DFT results

* AlTiS3 (I41/amd): r²SCAN+U+rVV10 ρ_calc 2.91 g cm⁻³, E_compound − E_competing phases 5 meV/atom